First-principles data

AM05 gives tetragonal Ag₉Ga₂Sn₁₆ (I4mm, #107) (middle dopant–dopant configuration) (remark: doubtful: it includes the strain energy of another functional's geometry) a defect–defect interaction energy (negative if attractive) of -0.200 eV. HSE06 gives orthorhombic Nb₄TaIr₁₁ (Amm2, #38) (dopants on nearby sites) (remark: doubtful: it includes the strain energy of another functional's geometry) a defect–defect interaction energy (negative if attractive) of 0.341 eV. mBEEF predicts that Zn4In4PO9 (Cm) (close pair) (remark: doubtful: it includes the strain energy of another functional's geometry) has a defect–defect interaction energy (negative if attractive) of -1.253 eV. PET-MAD-S 1.6 (machine-learned potential) gives triclinic Zn₄Ge₄SiAs₇ (P1, #1) (dopants on nearby sites) a defect–defect interaction energy (negative if attractive) of 0.081 eV. r2SCAN+SOC gives tetragonal Pd₇SiAl₈ (I4/mmm, #139) (dopants on nearby sites) (remark: doubtful: it includes the strain energy of another functional's geometry) a defect–defect interaction energy (negative if attractive) of 0.453 eV.